First-principles data

formula, space group, case, theory, remark, result, expt.
VMn2GeC, Cmcm, -, r2SCAN meta-GGA, -, volume 12 Å³/atom, -
Ca₂Rh₅AlSi₂, "P4/mbm, #127", -, r2SCAN meta-GGA, -, formation energy -0.9 eV/atom, -
Li₂SrMnCl₆, "R3, #146", -, r2SCAN+U, -, mean Bader charge (Li) 0.92 e; mean Bader charge (Sr) 1.64 e; mean Bader charge (Mn) 1.48 e; mean Bader charge (Cl) -0.82 e, -
GeS4, C2, -, r2SCAN+rVV10, -, theoretical band gap 2.2 eV, -
Ba₂Ga₂Ge₂As, "C2/m, #12", -, r2SCAN meta-GGA, -, field gradient Vzz (Ba) 9.66 ×10²¹ V/m²; field gradient's asymmetry (Ba) 0.41; quadrupole coupling size (Ba) 55.1 MHz; highest NQR line (Ba) 28.3 MHz; field gradient Vzz (Ga) -3.86 ×10²¹ V/m²; field gradient's asymmetry (Ga) 0.30, -
La2Pd6BSb, R-3m, -, r2SCAN meta-GGA, -, plasma frequency 2.43 eV; rms Fermi velocity 4.04 ×10⁵ m/s; resistivity times mean free path 36.5 ×10⁻¹⁶ Ω m²; lowest plasma frequency 2.24 eV; highest plasma frequency 2.78 eV; resistivity times mean free path along best axis 30.8 ×10⁻¹⁶ Ω m², -
LaFe₂Ni₃, "P6/mmm, #191", -, r2SCAN + SOC, -, "orbital moments (spins along c, Fe) 0.034 μB; orbital moments (spins along c, Ni) 0.042 μB; orbital moments (spins along a, Ni) 0.045 μB", -
MgCu₂ (100) (Fd-3m) deposited on NdS₂ (100) (P2₁/c), -, -, r2SCAN+rVV10, this method failed a lab check: work of separation, work of separation 1.18 J/m², -
KPdSn, "C2/m, #12", -, r2SCAN meta-GGA, -, formation energy -0.4 eV/atom, -
CsNaTcI6, P312, -, HSE06 hybrid DFT, -, theoretical least direct gap 2.21 eV, -
Rh (111) (Fm-3m) deposited on BaMgF₄ (010) (Cmc2₁), -, -, r2SCAN+rVV10, this method failed a lab check: work of separation, work of separation 0.570 J/m², -
TiO, P-62m, -1.6% biaxial strain in the (10-10) plane, DFT (PBEsol), -, lowest optical phonon at the zone centre (negative if imaginary) 257.7 cm⁻¹, -
Co (0001) contact to 1L-SnSe, -, -, r2SCAN+rVV10, the sheet didn't stay whole, unrelaxed work of separation 2.721 J/m²; work function of the contact 5.110 eV; change of vacuum level on adding the sheet -0.049 eV, -
Tl₄SnTe₃, "I4/mcm, #140", -, r2SCAN+rVV10, -, bulk modulus 34 GPa, -
PrZnGeO, "P4/nmm, #129", -, r2SCAN meta-GGA, -, volume 19 Å³/atom, -
HgIn₂Se₃S, "P1, #1", -, r2SCAN+rVV10 shifted to the HSE06 gap, -, theoretical onset above band gap 0.04 eV; onset of direct absorption at 10 per μm 2.80 eV; direct absorption at 589 nm 5.3 per μm; efficiency of an ideal solar cell 0.5 μm thick by direct absorption 28.8 %, -
In₅As₃S₃, "Pmm2, #25", -, HSE06 + SOC, -, undoped Seebeck coefficient with scattering by density of states (600 K) -778 μV/K; undoped Seebeck coefficient with scattering by density of states (900 K) -518 μV/K, -
AgPt3AlGa, Pmc21, -, WC, -, theoretical band gap 0.0 eV, -
BaAuSn₂As, "Cmcm, #63", -, r2SCAN+rVV10, -, interband ε2 (3 eV) 14; interband ε2 (5 eV) 5.7, -
Mn2CoAl, F-43m, -, r2SCAN + SOC, -, "orbital moments (spins along a, Co) 0.044 μB; orbital moments (spins along a, Al) -0.002 μB", -
melt-quenched amorphous O₀.₆₆₆₇Si₀.₃₃₃₃, -, holes trapped by the film itself, HSE06 hybrid DFT, this method missed its lab check; a learned potential made the glass; HSE06 spreads holes too much in silica, standard deviation over sites of the vertical level above valence band (charge +1 to 0) 0.39 eV, -
Li₂MgBr₄, "Cmmm, #65", Mn dopant on a Mg site (Mn_Mg), r2SCAN with HSE06 band edges, -, emission width at 300 K (electron capture at charge +1) 0.53 eV, -
Np₂SbO₂, "I4/mmm, #139", -, HSE06 hybrid DFT, -, theoretical band gap 0.0 eV, -
TlNbCl6, C2/c, -, r2SCAN+rVV10, -, electron effective mass 1.70 m_e, -
bilayer of Sn₂Bi₂Se₅, -, -, r2SCAN+rVV10, -, normal stiffness 32.7 GPa/nm; shear stiffness 16.5 GPa/nm; gap between the layers' outermost nuclei 2.764 Å, -
La₁₁Au₄In₉, "Cmmm, #65", -, r2SCAN meta-GGA, -, states at the Fermi level per eV per atom of its element (La 5d) 0.88; states at the Fermi level per eV per atom of its element (La 4f) 0.11; states at the Fermi level per eV per atom of its element (Au 5d) 0.069; states at the Fermi level per eV per atom of its element (In 5s) 0.035; states at the Fermi level per eV per atom of its element (In 5p) 0.38, -
VPdB, "Cmcm, #63", -, r2SCAN meta-GGA, -, plasma frequency 5.05 eV; rms Fermi velocity 3.97 ×10⁵ m/s; resistivity times mean free path 8.67 ×10⁻¹⁶ Ω m²; lowest plasma frequency 2.74 eV; highest plasma frequency 5.91 eV; resistivity times mean free path along best axis 6.28 ×10⁻¹⁶ Ω m², -
KCl (100) (Fm-3m) deposited on Mg₂Si (110) (Fm-3m), -, -, r2SCAN+rVV10, -, work of separation 0.443 J/m²; shortest distance across 2.61 Å; interface dipole -2.35 eV, -
Fe3Si, Immm, -, r2SCAN + SOC, -, spin magnetisation 1.85 T, Fe3Si (Fm-3m): saturation magnetisation 1.24 T
MgZr₂Mo, "P4/mmm, #123", -, PET-MAD-S 1.6 (machine-learned potential), -, lowest optical phonon at the zone centre (negative if imaginary) 94.52 cm⁻¹, -
Tl₂HgSnTe₄, "I-42m, #121", -, r2SCAN+rVV10, -, elastic constant (C11) 39.4 GPa; elastic constant (C12) 19.5 GPa; elastic constant (C13) 17.4 GPa; elastic constant (C33) 56.8 GPa; elastic constant (C44) 15.9 GPa; elastic constant (C66) 15.8 GPa, -
FePd₂Pt₆, "P4₂/mnm, #136", -, r2SCAN meta-GGA, -, resistivity times mean free path along worst axis 9.57 ×10⁻¹⁶ Ω m²; spin polarisation of current 15 %, -